When monoclinic Ba₅Zn₂(BO₃)₄F₂ in C2/c, no. 15 (at 300 K) is calculated with r²SCAN, the phonon frequency at 50% of cumulative κ_lat (grain size 100 nm) is 39 cm-1 and the phonon frequency at 90% of cumulative κ_lat (grain size 100 nm) is 100 cm-1.
When trigonal LaYNi₂Si₂ in P-3m1, no. 164 is calculated with r²SCAN, the mean Bader charge on lanthanum atoms is 1.48 e, the mean Bader charge on yttrium atoms is 1.76 e, the mean Bader charge on nickel atoms is -0.90 e and the mean Bader charge on silicon atoms is -0.72 e.
We ran r2SCAN+U on LiMnPO4 in Pnma and found that its F_vib(50 K) is 83 meV per atom, its F_vib(100 K) is 82 meV per atom, its F_vib(200 K) is 74 meV per atom, its F_vib(298 K) is 60 meV per atom, its F_vib(600 K) is -17 meV per atom and its F_vib(1000 K) is -172 meV per atom.
We ran r²SCAN on AgAlSi2O6 in C2/c and found that its highest polar LO phonon frequency is 1198 cm-1.
When the cubic BaBi₃ (111) surface in Pm-3m, no. 221 (top layer BaBi₃, then BaBi₃) is calculated with r2SCAN+rVV10, the work function is 3.43 eV.
We ran HSE on trigonal Ca₂MnF₆ in P-3m1, no. 164 and found that its theoretical direct band gap is 6.45 eV, its ρ is 3.55 g cm⁻³ and its energy above the convex hull of competing phases is 28 meV per atom.
When orthorhombic Cs₃In₂Sb₃ in Cmcm, no. 63 is calculated with r2SCAN+rVV10, the ΔE_f is -0.54 eV atom⁻¹.
When rhombohedral RbBrI₆ in R-3m, no. 166 (on the lattice of KBrI6) is calculated with LDA, the theoretical E_g^dir is 1.063 eV.